DFT results

Task: estimate the PBEsol+U, of the electrons alone, at long wavelengths result for FeAl2O4 (space group I41/amd).
Answer: birefringence 0.045 and refractive index 1.923
Experimentally, FeAl2O4 (spinel, Fd-3m) has a refractive index of 1.83 (at 589 nm).

Q: What does HSE06, on the structure from r2SCAN+U, of the electrons alone, at long wavelengths give for YWO4 (space group Cmmm, orthorhombic)?
A: The birefringence is 0.283 and the refractive index is 2.114.